Simulation summary

According to r2SCAN, on the structure from r2SCAN, of the electrons alone, at long wavelengths, CuB5S4 [I-4] has a n_r2SCAN of 2.963 and a birefringence Δn (r2SCAN) of 0.036.